Simulation summary

formula & space group & method & remark & result \\
\hline
BaNiZn11 & C2/m & r2SCAN meta-GGA & - & energy above the convex hull 106 meV per atom; E_coh 1.88 eV/atom; electronic DOS g(E_F) 0.44 per eV per atom; band-structure Sommerfeld coefficient γ_band 13.7 mJ/(mol K²); ρ_calc 7.24 g cm⁻³ \\
non-crystalline W73Ni27 & - & r2SCAN meta-GGA & a learned potential made the glass; some cells are partly ordered & lattice vibrational entropy at 300 K 4.33 k_B per atom; ZPE 28.5 meV per atom \\